Simulation summary

According to GW (G0W0@PBE), GaAl₂P₃ [I4̄m2, tetragonal] (uniaxial strain ∥ [001]: +1.6%) (remark: doubtful: the k-mesh, or the interpolation on it, may be too coarse) has a theoretical smallest direct gap of 2.686 eV.
As measured, CaS (NaCl structure, Fm-3m) at ambient pressure has a smallest direct gap of 5.34 eV (2 K, at X). At the GW (G0W0@LDA) level, rock-salt CaS [Fm-3m] (at 1 GPa) shows a theoretical smallest direct gap of 4.971 eV.